PdSi2Se5 (space group Cm) / r2SCAN+rVV10 / density ρ 4.57 g/cm³ / E_compound − E_competing phases 15 meV per atom / cohesive energy per atom 3.90 eV/atom
Ra2NiTeO6 (space group Fm-3m) / r2SCAN / density ρ 8.71 g/cm³ / cohesive energy per atom 4.68 eV/atom
La3Ni2N3 (space group I4/mmm) / PBE / density ρ 7.02 g/cm³ / E_compound − E_competing phases -14 meV per atom / cohesive energy per atom 5.74 eV/atom / density of states at the Fermi level 0.45 per eV per atom
weberite-type Na2NiInF7 (space group Pnma) / r2SCAN+U / density ρ 4.19 g/cm³ / E_compound − E_competing phases -10 meV per atom
LiNdPb6 (space group P4/mmm) / r2SCAN / density ρ 10.08 g/cm³ / E_compound − E_competing phases 1 meV per atom / density of states at the Fermi level 0.24 per eV per atom
RbScTiO4 (space group P21/m) / r2SCAN+rVV10 / density ρ 4.00 g/cm³ / E_compound − E_competing phases 20 meV per atom / cohesive energy per atom 6.32 eV/atom
HfNiP (space group P63/mmc) / r2SCAN / density ρ 10.35 g/cm³ / cohesive energy per atom 5.95 eV/atom / density of states at the Fermi level 0.50 per eV per atom
LaThAl2 (space group Pmmn) / r2SCAN / density ρ 6.23 g/cm³ / E_compound − E_competing phases 39 meV per atom / cohesive energy per atom 4.65 eV/atom / density of states at the Fermi level 0.73 per eV per atom
U2CoOs (space group P213) / r2SCAN / density ρ 18.10 g/cm³ / cohesive energy per atom 6.06 eV/atom / density of states at the Fermi level 0.92 per eV per atom
W3Cr (space group Pm-3n) / PBE / density ρ 16.44 g/cm³ / E_compound − E_competing phases 106 meV per atom / cohesive energy per atom 7.22 eV/atom / density of states at the Fermi level 0.38 per eV per atom
NaSr4B3N6 (space group Im-3m) / r2SCAN / density ρ 3.80 g/cm³ / E_compound − E_competing phases -66 meV per atom / cohesive energy per atom 5.22 eV/atom [experiment: density 3.754 g/cm³ (cubic, calculated from X-ray cell)]
TlY2CoO5 (space group Immm) / r2SCAN / density ρ 7.39 g/cm³ / E_compound − E_competing phases 92 meV per atom / cohesive energy per atom 5.80 eV/atom
Cs2Ag2F5 (space group P4/mmm) / r2SCAN / density ρ 5.39 g/cm³ / E_compound − E_competing phases 13 meV per atom / cohesive energy per atom 3.34 eV/atom / density of states at the Fermi level 0.23 per eV per atom
AgAl3S5 (space group P1) / r2SCAN+rVV10 / density ρ 3.07 g/cm³ / E_compound − E_competing phases 20 meV per atom / cohesive energy per atom 4.39 eV/atom
GeSb4Te4 (space group P-3m1) / vdW-DF3-opt2 / density ρ 6.39 g/cm³ / E_compound − E_competing phases 7 meV per atom / density of states at the Fermi level 0.03 per eV per atom [experiment: GeSb4Te4 (trigonal): density 6.507 g/cm³ (calculated from X-ray cell)]
GdCu3S3 (space group R-3) / r2SCAN / density ρ 5.95 g/cm³ / E_compound − E_competing phases 2 meV per atom / cohesive energy per atom 4.51 eV/atom [experiment: GdCu3S3 (monoclinic): density 5.86 g/cm³ (pycnometric)]